Computed values

- AgMg2InTe4 [I-42m]: HSE06 total spin moment 0.00 μB/formula unit
- Sn2GeSi [I-42d]: r²SCAN total spin moment 0.00 μB/formula unit